Calculated properties

- Ta3AsP2 (space group P-6m2): DFT-r2SCAN cell length a 3.345 Å, unit-cell edge length c 10.09 Å, crystal density 11.55 g/cc, mean NN distance 2.544 Å